Compound & Symmetry & Method & Result \\
\hline
scandium tantalate & C2/c & r2SCAN+D3(BJ) & unit cell volume 261.3 Å³; number of formula units Z 4 \\
RuPSe & P21/c & HSE06 & unit cell volume (12 atoms) 191.9 Å³; volume per atom 15.99 Å³ \\
HfAl & P-6m2 & PBEsol & unit cell volume (Z = 1) 38.06 Å³ \\
LaAl2Ge2 & P-3m1 & vdW-DF-C09 & unit cell volume (5 atoms) 111.9 Å³ \\
Ti6PdPt & Pm-3 & EAM (force field) & unit cell volume (8 atoms) 138.9 Å³; volume per atom 17.36 Å³ \\
MgCd2HgTe4 & P-42m & SG4 & unit cell volume 272.4 Å³; number of formula units Z 1 \\
Zr3Pt2NiSi3 & Imm2 & PET-OMat-S (machine-learned potential) & unit cell volume 328.0 Å³; number of formula units Z 2 \\
In4Ga2Bi3 & P-1 & r2SCAN+rVV10 & unit cell volume (9 atoms) 242.4 Å³ \\
CaGeCO & R3m & PBEsol & unit cell volume (hexagonal axes) 199.2 Å³; number of atoms in the cell 12 \\
Ti4B2PSe & P-6m2 & PBEsol & unit cell volume (8 atoms) 107.7 Å³ \\
Mg2SbCl & R3m & PBEsol & unit cell volume (hexagonal axes) 303.3 Å³; number of formula units Z 3 \\
Ta5Sn2Si & I4/mcm & r2SCAN+rVV10 & unit cell volume (32 atoms) 566.4 Å³ \\